Computed values

According to r2SCAN, CrH<sub>6</sub>MgRb<sub>2</sub> in P-3m1 has a conduction-band effective mass of 1.41 mₑ.

According to PBEsol, Cd<sub>2</sub>MgTe<sub>4</sub>Zn in R3m (R3m configuration, 30% heteroatomic pairs) has a conduction-band effective mass of 0.09 mₑ.

According to r2SCAN+rVV10, CaCl<sub>2</sub>O<sub>2</sub>Pb<sub>2</sub> in C2/m has a conduction-band effective mass of 0.53 mₑ.

At the r2SCAN level, LiCN in Pnma shows a conduction-band effective mass of 1.30 mₑ.

At the LDA (VWN) level, CaLu<sub>2</sub>O<sub>4</sub> in Fd-3m shows a conduction-band effective mass of 0.38 mₑ.

According to r2SCAN+rVV10, C6H6NO8PrS in P-1 has a conduction-band effective mass of 6.70 mₑ.

At the r2SCAN+D3(BJ) level, CH<sub>4</sub>N<sub>2</sub>Se in P2<sub>1</sub>2<sub>1</sub>2 (at 1 GPa) shows a conduction-band effective mass of 1.17 mₑ.

According to PBEsol, CsHgAlCl6 in P312 has a conduction-band effective mass of 0.81 mₑ.

At the r2SCAN+rVV10 level, KIn2AlCl6 in P-3m1 shows a conduction-band effective mass of 0.88 mₑ.

At the HSE06+D3 level, CH<sub>4</sub>N<sub>2</sub>Te in Pnma shows a conduction-band effective mass of 1.17 mₑ.

According to PBEsol, SrCaGe2O6 in P4/mmm (1 + 1 superlattice) has a conduction-band effective mass of 0.17 mₑ.

Experimentally, GaN (F-43m) has an electron mass of 0.15 m_e (zincblende, band edge). According to PBEsol, zinc-blende GaN in F-43m has a conduction-band effective mass of 0.16 mₑ.

At the r2SCAN+rVV10 level, AsClTe in P3m1 shows a conduction-band effective mass of 0.22 mₑ.

At the r2SCAN+rVV10 level, KAgHgSe2 in C2/m shows a conduction-band effective mass of 0.17 mₑ.

According to LDA, In4SeS3 in Cm has a conduction-band effective mass of 0.09 mₑ.

According to r2SCAN, MgMnHfS4 in Imma has a conduction-band effective mass of 0.58 mₑ.